Calculated properties

NbSbF10 (P-1) / r2SCAN+rVV10 / cell volume V 340.3 Å³ / number of formula units Z 2
Li3TeH (Pm-3m) / r2SCAN / cell volume V 73.93 Å³ / number of formula units Z 1 / volume per atom 14.79 Å³
Fe8Ti3O18 (C2/m) / HSE06 / cell volume V (Z = 2) 711.7 Å³
Al (Fm-3m) / r2SCAN / cell volume V 63.39 Å³ / number of atoms in the cell 4
La2ZnTiO6 (R-3) / r2SCAN / cell volume V (hexagonal axes) 368.4 Å³ / number of atoms in the cell 30
Y4RhCd (F-43m) / r2SCAN / cell volume V (96 atoms) 2534 Å³
TbDy2Ru (Pnma) / r2SCAN / cell volume V 421.6 Å³ / number of atoms in the cell 16
Ba4CoS5 (Pmc21) / r2SCAN / cell volume V 2348 Å³ / number of atoms in the cell 80 / volume per atom 29.35 Å³